At the a search for hops corrected in HSE06 (with a learned potential, which alone relaxed some or all structures) level, CdO3Ti (Pnma) (ion: Cd, by: vacancy, directions: 1) shows a HSE06 hybrid-functional diffusion barrier of cadmium vacancies along the easiest route of 2.19 eV.